When Li on Mg's site in MgSO4 (Pnma) (in the growth that favours it most) is calculated with r2SCAN with HSE06 band edges (remark: further charges may be stable), the formation energy with Fermi level at valence band top (charge 0) is 1.16 eV and the formation energy with Fermi level at valence band top (charge -1) is 3.01 eV.